First-principles data

crystal & space group & case & method & remark & result \\
\hline
ScTaCoRu & F-43m & - & r2SCAN with spin–orbit coupling & - & orbital moments (spins along a, Sc) -0.010 μB; orbital moments (spins along a, Ta) 0.013 μB; orbital moments (spins along a, Co) 0.061 μB; orbital moments (spins along a, Ru) 0.005 μB \\
Ga$_{3}$Sr$_{3}$SbSi$_{2}$O$_{14}$ & P321, no. 150 & W$_{Sb}$ & r2SCAN with HSE06 band edges & - & zero phonon line (hole capture at charge 0) 4.21 eV; relaxation energy (hole capture at charge 0) 1.16 eV; mean phonon energy (hole capture at charge 0) 77 meV; lower bound on the Huang Rhys factor (hole capture at charge 0) 15.1; emission peak if radiative (hole capture at charge 0) 3.05 eV \\
barium pyroborate & P-1, no. 2 & - & r2SCAN meta-GGA & - & elastic constant (C11) 103 GPa; elastic constant (C12) 54.0 GPa; elastic constant (C13) 65.2 GPa; elastic constant (C22) 65.9 GPa; elastic constant (C23) 42.6 GPa; elastic constant (C33) 101 GPa \\
silver scandium zirconium sulfide Ag$_{2}$Sc$_{2}$ZrS$_{6}$ & P-31m, no. 162 & - & r2SCAN meta-GGA & - & mean on site force constant (Ag) 27 N/m; mean on site force constant (Sc) 135 N/m; mean on site force constant (Zr) 157 N/m; mean on site force constant (S) 114 N/m \\
MgHfPd2Bi2 & I-42d & - & r2SCAN meta-GGA & - & volume 22 Å³/atom \\
europium tin iodide Eu$_{3}$SnI$_{8}$ & R-3m, no. 166 & - & r2SCAN+rVV10 & - & magnetisation 0.48 T \\
sodium manganese oxide Na$_{14}$Mn$_{2}$O$_{9}$ & P-3, no. 147 & - & r2SCAN+U & - & vibrational free energy (50 K) 47 meV/atom; vibrational free energy (100 K) 45 meV/atom; vibrational free energy (200 K) 34 meV/atom; vibrational free energy (298 K) 13 meV/atom; vibrational free energy (600 K) -90 meV/atom; vibrational free energy (1000 K) -284 meV/atom \\
yttrium aluminum oxide Y$_{3}$AlO$_{6}$ & R-3, no. 148 & - & r2SCAN meta-GGA & - & highest polar longitudinal frequency 678 cm-1 \\
SnAg$_{2}$Se$_{2}$S & Cmc2$_{1}$, no. 36 & electrons & r2SCAN with spin–orbit coupling & The undoped crystal's own electrons and holes change the coefficient by 10 μV/K or more up to 10¹⁸ per cm³ at 600 K and up to 10¹⁹ at 900 K, and the second set's often at heavier doping and lower temperature too. Those values hang on the gap, and on giving electrons and holes the same relaxation time. r2SCAN usually makes a gap too narrow. HSE06 gives these bands a gap of 0.80 eV & Seebeck coefficient at 900 K (doping 1e+18 per cm³) -131 μV/K; Seebeck coefficient at 900 K (doping 1e+19 per cm³) -136 μV/K; Seebeck coefficient at 900 K (doping 1e+20 per cm³) -68 μV/K \\
La2SeSF2 & P21/m & 2 + 2 superlattice & r2SCAN meta-GGA & - & volume 20 Å³/atom \\
Y$_{4}$N$_{2}$SeS$_{2}$ & C2/m, no. 12 & evaluated at temperature T = 600 K & r2SCAN meta-GGA & - & median free path (heat carriers) 22 nm; median speed (heat carriers) 2.9 km/s; median lifetime (heat carriers) 6.9 ps \\
TiOI & Pmmn, no. 59 & - & r2SCAN+U+rVV10 & - & computed band gap 0.9 eV \\
CaAu5Zn & I-4m2 & - & r2SCAN meta-GGA & - & resistivity times mean free path along worst axis 17.1 ×10⁻¹⁶ Ω m² \\
ScMg$_{2}$CBi & P4/mmm, no. 123 & - & r2SCAN meta-GGA & - & resistivity times mean free path along worst axis 102 ×10⁻¹⁶ Ω m² \\
InGa2P3 & Pmm2 & on the lattice of InGa2As3 & DFT (PBEsol) & - & computed smallest direct gap 0.386 eV \\
gadolinium tantalum oxide GdTa$_{3}$O$_{9}$ & C2/m, no. 12 & - & r2SCAN meta-GGA & - & electron mass (along b) 0.47 m_e; electron mass (at 2° from a) 0.75 m_e; electron mass (at 2° from the normal to the ab plane) 6.0 m_e \\